Calculated properties

La5Ni2Zn (space group I4/mcm) by r2SCAN meta-GGA -> energy above hull 28 meV/atom, cohesive energy 4.02 eV/atom, states at Fermi level 0.91 per eV per atom, unenhanced Sommerfeld coefficient 17.04 mJ/(mol K²), density 6.75 g/cm³